Cs2O (cesium oxide) (No. 164) by r2SCAN+rVV10 => hole mass (in the ab plane) 2.1 m_e, hole mass (along c) 1.3 m_e
AlRbS2 (No. 5), neutral S-site vacancy (4-fold site), 32-atom supercell by HSE06 => calculated widest gap near the Fermi level 3.116 eV, calculated gap between filled and empty levels 3.116 eV